First-principles data

Q: What does r2SCAN+rVV10 give for NaIBr3 [#2]?
A: The energy separation ΔE to the next valence band is 0.17 eV.

Q: What does HSE give for an Y3CuSiS7(11-20) slab [#173] (terminated by Y over YS, from the bulk band edges)?
A: The surface electron affinity is 2.2 eV.

Task: estimate the r²SCAN result for Ni2VSn [#12] (remark: has imaginary modes; without LO-TO splitting).
Answer: highest Γ-point phonon frequency 217 1/cm

Task: estimate the r²SCAN result for SrMgZn2 [#62].
Answer: average QTAIM charge of Sr 1.34 e, average QTAIM charge of Mg 1.23 e and average QTAIM charge of Zn -1.29 e